Computed values

formula, symmetry, functional, result
Be₂GeSiN₄, "Pc, #7", r2SCAN, unit cell volume 140.0 Å³; number of formula units Z 2
Ca3NAs, P63/mmc, LDA, unit cell volume 207.8 Å³; number of atoms in the cell 10; volume per atom 20.78 Å³
Li2InAlS2Se2, C2, HSE06, unit cell volume (16 atoms) 366.5 Å³
Li3MnV2Se6, C2/m, r2SCAN, unit cell volume 448.8 Å³; number of formula units Z 2
ZrSc₂O₅, "P6₃/mmc, #194", r2SCAN, unit cell volume 179.8 Å³; number of formula units Z 2
scandium niobate (ScNbO₄), "C2/m, #12", MACE-MPA-0 (machine-learned potential), unit cell volume (24 atoms) 341.6 Å³
Ca5Ir, Pnma, r2SCAN, unit cell volume 816.2 Å³; number of atoms in the cell 24
hcp rhenium, "P6₃/mmc, #194", r2SCAN, unit cell volume (2 atoms) 29.40 Å³
lutetium scandate (LuScO₃), "R3c, #161", r2SCAN, unit cell volume (hexagonal axes) 375.9 Å³; number of formula units Z 6
SrCs₃SiSe₂S₂I, "P2₁/c, #14", r2SCAN, unit cell volume 1477 Å³; number of formula units Z 4
GeV₃C₃Sn, "Amm2, #38", r2SCAN, unit cell volume 234.8 Å³; number of formula units Z 2; volume per atom 14.67 Å³
InCuSiSe₄, "I4̄, #82", r2SCAN, unit cell volume 352.8 Å³; number of atoms in the cell 14
stannite silver zinc tin sulfide, -, r2SCAN+D3(BJ)-ATM, unit cell volume (16 atoms) 362.0 Å³
IrNaRb₂Br₆, "P3̄m1, #164", r2SCAN, unit cell volume (10 atoms) 334.5 Å³
krypton (Kr), "Fm3̄m, #225", r2SCAN+D3(BJ), unit cell volume 185.3 Å³; number of atoms in the cell 4
MnNaRb₂O₄, "P2₁/m, #11", PBE, unit cell volume 292.2 Å³; number of formula units Z 2; volume per atom 18.26 Å³